First-principles data

K₂LiAlP₂(010) slab in Ibam
functional: band alignment in G0W0 (on r²SCAN's bands)
surface G0W0 ionization potential: 2.74 eV
depth of the G0W0 quasiparticle conduction band edge below the vacuum level: -0.49 eV

BeTe in F-43m, (110) surface
functional: band alignment in G0W0 (on r²SCAN's bands)
surface G0W0 ionization potential: 6.40 eV
depth of the G0W0 quasiparticle conduction band edge below the vacuum level: 3.16 eV
G0W0 valence band offset (hole barrier) from rutile TiO₂: -1.77 eV
G₀W₀ limiting barrier height for carriers from rutile TiO₂: -1.77 eV
G₀W₀ CBM of the lowest-energy facet referenced to the CBM of rutile TiO₂: 1.62 eV